r2SCAN gives monoclinic Co4Al13 [No. 12] a shear modulus of 73.6 GPa, a Young's modulus of 186 GPa, a Poisson ratio of 0.26, a density of 4.09 g/cm³, a hydrostatic bulk modulus of 131 GPa and a universal anisotropy index of 0.20. Measurements on Co4Al13 (orthorhombic, Pmn21) find a density of 3.966 g/cm³ (single crystal, X-ray).

r2SCAN gives BaI2·2H2O [No. 15] a shear modulus of 11 GPa and a Young's modulus of 28 GPa.

r2SCAN gives NbMoMn4 [No. 216] a shear modulus of 82.4 GPa, a Young's modulus of 200 GPa, a Poisson ratio of 0.21, a density of 7.94 g/cm³, a hydrostatic bulk modulus of 117 GPa and a universal anisotropy index of 0.00.

r2SCAN gives Ti(TeO3)2 [P21/c] a shear modulus of 26.3 GPa, a Young's modulus of 65.2 GPa, a Poisson ratio of 0.24, a density of 4.80 g/cm³, a hydrostatic bulk modulus of 35.3 GPa and a universal anisotropy index of 3.1.